Crystal	Space group	Case	Theory	Remark	Surface formation energy [J m⁻²]
MnS8Ta4	P6_3/mmc, no. 194	(10-10) surface, top layer Ta, then 2 S	r²SCAN	-	1.23
GaMg2Ru	P6_3/mmc, no. 194	(10-10) surface, 11.2 Å film	r²SCAN	-	1.60
elemental phosphorus (P)	C2/m, no. 12	(310) surface	r²SCAN+rVV10	-	0.14
double perovskite In2MnNiO6	-	(112) surface	r²SCAN+U	-	1.33
Co4Ti3Zn	R-3m, no. 166	(02-21) surface	r²SCAN	-	2.66
CuAl2O4	I41/amd	(110) surface	r²SCAN	-	1.41
B4TaW3	Pmm2, no. 25	(112) surface	r²SCAN	-	2.95
CaMnSnO4	Pmc21	(010) surface	r²SCAN+U	-	1.14
Ag3Ge3P6Sn2	I-43m, no. 217	(100) surface	r²SCAN	may be polar	0.82